First-principles data

With GAM, we obtain for MoTi5C4Si2 in P3m1 an average DOS within approximately ±0.4 eV of the Fermi level of 0.312 states/eV per atom. Calculations on a bromine-on-sulfur substitution (Br_S) (3-fold site) in rhombohedral Mo6S8Sr in R-3, No. 148 (sublattice concentration 1/16) with AM05 yield an average DOS within approximately ±0.4 eV of the Fermi level of 0.469 states/eV per atom. With DFT-PBEsol, we obtain for a lead-on-silicon substitution (Pb_Si) in A15 SiV3 in Pm-3n, No. 223 (12.5% Pb doping) an average DOS within approximately ±0.4 eV of the Fermi level of 1.166 states/eV per atom. Calculations on MnPb4 in Fmmm (-2% biaxial strain in the (001) plane) with DFT-PBEsol (remark: not the ground state; doubtful: the average over energy may be far from the value at the Fermi level itself, and can even change the other way) yield an average DOS within approximately ±0.4 eV of the Fermi level of 0.642 states/eV per atom. Calculations on a lead-on-indium substitution (Pb_In) in tetragonal ordered LaIr2In0.5Ga1.5 in P-4m2, No. 115 (sublattice concentration 1/4) with optPBE-vdW yield an average DOS within approximately ±0.4 eV of the Fermi level of 0.498 states/eV per atom. Calculations on a germanium-on-silicon substitution (Ge_Si) (site 5 of 5) in tetragonal Si10TaW4 in I4/mmm, No. 139 (5% Ge doping) with hybrid DFT (HSE06) yield an average DOS within approximately ±0.4 eV of the Fermi level of 0.132 states/eV per atom. Calculations on cubic AgPd2Sn in Fm-3m, No. 225 with DFT-PBEsol yield an average DOS within approximately ±0.4 eV of the Fermi level of 0.389 states/eV per atom. With hybrid DFT (HSE06), we obtain for a neutral O vacancy in Lu5Sn3O in Fmmm (36-atom cell) an average DOS within approximately ±0.4 eV of the Fermi level of 0.468 states/eV per atom. Calculations on a neutral gallium-on-scandium antisite defect (Ga_Sc) in hexagonal Ga5PtSc3 in P-62m, No. 189 (27-atom supercell) with DFT (r2SCAN) yield an average DOS within approximately ±0.4 eV of the Fermi level of 0.263 states/eV per atom. Calculations on orthorhombic CoNi2RuSi2 in Pmn2_1, No. 31 with PBEsol+SOC yield an average DOS within approximately ±0.4 eV of the Fermi level of 0.831 states/eV per atom, a highest spin moment of any atom of 0.757 μ_B and a highest atom-resolved orbital moment mL in absolute value of 0.041 μ_B. Calculations on Zr substituting for Ta in ScTaFe4 in F-43m (1 in 4) with MS-B86bl yield an average DOS within approximately ±0.4 eV of the Fermi level of 0.652 states/eV per atom, a near-EF spin polarization of -2.48 %, a net spin magnetisation per cell of 26.74 μ_B and a highest spin moment of any atom of 2.094 μ_B. With DFT (r2SCAN), we obtain for orthorhombic Ba6Cd2In3Na in Immm, No. 71 an average DOS within approximately ±0.4 eV of the Fermi level of 0.757 states/eV per atom. Calculations on a neutral vacant titanium site (Va_Ti) in tetragonal CaGeIr2Ti in I-4m2, No. 119 (25-atom supercell) with hybrid DFT (HSE06) yield an average DOS within approximately ±0.4 eV of the Fermi level of 0.445 states/eV per atom. With DFT-PBEsol, we obtain for a gold-on-iron substitution (Au_Fe) in rhombohedral Co3FeSc2 in R-3m, No. 166 (sublattice concentration 1/4) an average DOS within approximately ±0.4 eV of the Fermi level of 1.122 states/eV per atom, a near-EF spin polarization of -31.79 %, a net spin magnetisation per cell of 13.74 μ_B and a highest spin moment of any atom of 1.913 μ_B. With HLE17, we obtain for an iridium-on-gallium substitution (Ir_Ga) in hexagonal CGaV2 in P6_3/mmc, No. 194 (sublattice concentration 1/8) an average DOS within approximately ±0.4 eV of the Fermi level of 0.679 states/eV per atom. Calculations on the neutral arsenic self-interstitial (As_i) in orthorhombic AsMgRu in Pnma, No. 62 (24-atom supercell) with DFT (r2SCAN) yield an average DOS within approximately ±0.4 eV of the Fermi level of 0.349 states/eV per atom. Calculations on orthorhombic AsCsPRu2 in Cmcm, No. 63 with optB88-vdW yield an average DOS within approximately ±0.4 eV of the Fermi level of 0.528 states/eV per atom. With DFT-PBEsol, we obtain for a neutral vacant calcium site (Va_Ca) (site 2 of 2) in tetragonal Ca2PtSrY in P4/mmm, No. 123 (30-atom supercell) (remark: doubtful: it relaxed to a cell whose proportions differ from the given one's by over 8%) an average DOS within approximately ±0.4 eV of the Fermi level of 0.869 states/eV per atom. With DFT (r2SCAN), we obtain for In6PBi2Sb3 in Cm an average DOS within approximately ±0.4 eV of the Fermi level of 0.075 states/eV per atom. Calculations on tetragonal CuPt6Sb in P4/mmm, No. 123 (P4/mmm-type order, 33% pairs of dissimilar atoms) with BLYP yield an average DOS within approximately ±0.4 eV of the Fermi level of 0.735 states/eV per atom. Calculations on a neutral vacant oxygen site (Va_O) (site 1 of 3) in monoclinic Bi2CaO8Ru in P2/m, No. 10 (24-atom supercell) with DFT (r2SCAN) yield an average DOS within approximately ±0.4 eV of the Fermi level of 0.422 states/eV per atom. With r2SCAN+D3(BJ), we obtain for monoclinic NbS4Se2Sn2 in C2/m, No. 12 an average DOS within approximately ±0.4 eV of the Fermi level of 0.290 states/eV per atom. With DFT (r2SCAN), we obtain for tetragonal La6Li3MgSr2 in I4mm, No. 107 an average DOS within approximately ±0.4 eV of the Fermi level of 1.408 states/eV per atom and an energy relative to the composition-weighted average of SrLa3Mg2 and SrLa3Li2 in their P4/mmm forms of 0.830 meV atom⁻¹. With DFT (LDA), we obtain for Mn2AlGaGe2 in Imma an average DOS within approximately ±0.4 eV of the Fermi level of 0.625 states/eV per atom, a near-EF spin polarization of -41.69 % and a highest spin moment of any atom of 1.426 μ_B. With GFN1-xTB (tight binding), we obtain for hexagonal Nb3S6Sn in P6_322, No. 182 an average DOS within approximately ±0.4 eV of the Fermi level of 0.785 states/eV per atom. Calculations on In substituting for Mg in MgYAu2 in Fm-3m (1 in 8) with DFT (r2SCAN) yield an average DOS within approximately ±0.4 eV of the Fermi level of 0.479 states/eV per atom. With BLYP, we obtain for body-centered cubic V an average DOS within approximately ±0.4 eV of the Fermi level of 1.779 states/eV per atom. With HSE12s, we obtain for monoclinic B2Mn5 in C2/c, No. 15 an average DOS within approximately ±0.4 eV of the Fermi level of 0.337 states/eV per atom, a near-EF spin polarization of -34.60 % and a highest spin moment of any atom of 4.109 μ_B. Calculations on In7AlSb8 in Pmm2 (-3% uniaxial strain along [001]) with DFT (r2SCAN) (remark: doubtful: the cells may differ in a second way, such as a distortion that only some of them made, so their differences needn't come from the stated change) yield an average DOS within approximately ±0.4 eV of the Fermi level of 0.374 states/eV per atom, a total energy per atom referenced to zero strain of 0.347 meV atom⁻¹ and a uniaxial stress (tension positive) of -1.880 GPa. With N12, we obtain for Y8Se3 in R-3m an average DOS within approximately ±0.4 eV of the Fermi level of 1.097 states/eV per atom. With hybrid DFT (HSE06), we obtain for orthorhombic Al12NbTiW2 in Pmmm, No. 47 (ε_[100] = +1%, uniaxial) an average DOS within approximately ±0.4 eV of the Fermi level of 0.247 states/eV per atom. With DFT-PBEsol, we obtain for a selenium-on-sulfur substitution (Se_S) (4-fold site) in monoclinic S3TiV in P2_1/m, No. 11 (sublattice concentration 1/18) (remark: doubtful: it relaxed to a cell whose proportions differ from the given one's by over 8%) an average DOS within approximately ±0.4 eV of the Fermi level of 0.605 states/eV per atom.